Simulation summary

Ta4RuC3 (P-6m2) was studied in DFT (r2SCAN), where its volume of the conventional unit cell equals 100.5 Å³ and its number of formula units Z equals 1.
Within vdW-DF, rutile-type WO2 is found to have a unit cell volume (6 atoms) of 69.38 Å³.
Within SevenNet-l3i5 (machine-learned potential), GaNi2ZrHfSb (Fdd2, #43) is found to have a unit cell volume of 889.0 Å³ and a number of atoms in the cell of 48.
Within DFT (PBEsol), LuLiSi2O6 (R-3, #148) is found to have a unit-cell volume (hexagonal axes, Z = 3) of 310.5 Å³ and a volume per atom of 10.35 Å³.
ScCsTe2 (Ama2, #40) was studied in hybrid DFT (HSE06), where its volume of the conventional unit cell (16 atoms) equals 828.2 Å³.
Zr3Si3N8 (R-3m, #166) was studied in DFT (r2SCAN), where its cell volume (hexagonal axes) equals 458.1 Å³ and its number of atoms in the cell equals 42.
Within GFN1-xTB (tight binding), rutile RuO2 is found to have a conventional cell volume (Z = 2) of 63.37 Å³ and a volume per atom of 10.56 Å³.
Within DFT (PBE), zinc-blende InP (F-43m) is found to have a volume of the conventional unit cell (Z = 4) of 211.6 Å³.
Sr2GeO4 (I4/mmm, #139) was studied in hybrid DFT (HSE06), where its unit cell volume (14 atoms) equals 180.9 Å³.
Within SevenNet-l3i5+D3(BJ) (machine-learned potential), In6WO12 (R-3) is found to have a unit cell volume (hexagonal axes, Z = 3) of 720.8 Å³.
Within DFT (LDA), GaAu3Ca2 (R-3m, #166) is found to have a conventional cell volume (hexagonal axes) of 351.3 Å³, a number of formula units Z of 3 and a volume per atom of 19.52 Å³.
V2NPO (P2/m, #10) was studied in PET-OMAD-S (machine-learned potential), where its unit cell volume equals 71.37 Å³, its number of atoms in the cell equals 5 and its volume per atom equals 14.27 Å³.
antifluorite Rb2Se (Fm-3m) was studied in SevenNet-0 (machine-learned potential), where its unit cell volume (Z = 4) equals 537.4 Å³ and its volume per atom equals 44.78 Å³.
Within HSE12s, ZnMgCa2N (P4/mmm, #123) is found to have a unit cell volume (Z = 1) of 103.6 Å³ and a volume per atom of 20.72 Å³.
half-Heusler SnPdHf was studied in hybrid DFT (HSE06), where its unit cell volume (12 atoms) equals 250.3 Å³.
ordered Cd0.5Zn2.5P2 (P-42m, #111) was studied in DFT (PBEsol), where its unit cell volume (10 atoms) equals 186.7 Å³.
Within DFT (r2SCAN), Ga3PdScY2Ge2 (Amm2, #38) is found to have a conventional cell volume of 343.4 Å³ and a number of formula units Z of 2.
Within MACE-MPA-0 (machine-learned potential), TaLi5Se5 (C2/m, #12) is found to have a volume of the conventional unit cell (22 atoms) of 469.4 Å³ and a volume per atom of 21.34 Å³.
Within DFT (r2SCAN), Lu3NS3 (P63/m, #176) is found to have a unit cell volume of 308.0 Å³ and a number of atoms in the cell of 14.
Na2YBiO4 (P2/m) was studied in hybrid DFT (HSE06), where its conventional cell volume (Z = 1) equals 115.5 Å³.
Ti4MgCaO10 (Amm2, #38) was studied in DFT (r2SCAN), where its volume of the unit cell equals 444.7 Å³ and its number of formula units Z equals 2.
Within DFT (r2SCAN), BeOsV (Pnma, #62) is found to have a volume of the conventional unit cell (Z = 4) of 142.0 Å³ and a volume per atom of 11.83 Å³.
Within GFN1-xTB (tight binding), SiC (P-6m2) is found to have a unit cell volume of 19.55 Å³, a number of formula units Z of 1 and a volume per atom of 9.773 Å³.
Within DFT (r2SCAN), Ga3In3PAs5 (Pmm2, #25) is found to have a unit cell volume (Z = 1) of 300.8 Å³.
Ga3Cd3Te2SeI3 (P31m, #157) was studied in r²SCAN+D3(BJ), where its volume of the conventional unit cell equals 388.0 Å³ and its number of atoms in the cell equals 12.
AlIn4As2Sb3 (Cm, #8) was studied in MACE-MPA-0+D3(BJ) (machine-learned potential), where its volume of the unit cell equals 615.4 Å³ and its number of formula units Z equals 2.
Within r²SCAN+rVV10, HfCu2Na2S4 (C2/m, #12) is found to have a volume of the unit cell of 324.5 Å³, a number of formula units Z of 2 and a volume per atom of 18.03 Å³.
Within rSCAN, GaAs is found to have a cell volume V (8 atoms) of 183.3 Å³.
Within DFT (PBEsol), Ag5NCl2 (R-3m) is found to have a cell volume V (hexagonal axes) of 446.1 Å³ and a number of atoms in the cell of 24.
ZnCs2Si (Cmcm, #63) was studied in hybrid DFT (HSE06), where its volume of the unit cell equals 621.9 Å³, its number of atoms in the cell equals 16 and its volume per atom equals 38.87 Å³.
PtCuAl (Imma) was studied in DFT (PBEsol), where its cell volume (Z = 4) equals 172.7 Å³ and its volume per atom equals 14.39 Å³.
Al5GaP5As (P3m1, #156) was studied in MS1, where its unit cell volume equals 252.7 Å³ and its number of formula units Z equals 1.